Computed values

When the copper interstitial in O'-form P2O5 (in the growth that favours it most) is calculated with r²SCAN+rVV10 with HSE06 band edges (remark: further charges may be stable), the ΔE_f(q = +3) with the Fermi energy at the VBM is -3.32 eV, the ΔE_f(q = +2) with the Fermi energy at the VBM is -3.82 eV, the ΔE_f(q = +1) with the Fermi energy at the VBM is -1.93 eV, the ΔE_f(q = 0) with the Fermi energy at the VBM is 3.60 eV and the ΔE_f(q = -1) with the Fermi energy at the VBM is 7.92 eV.
When BaHf3N4 [P63/mmc] is calculated with r2SCAN, the position of the reflectivity dip is 500 nm and the reflectivity at the dip is 6 %.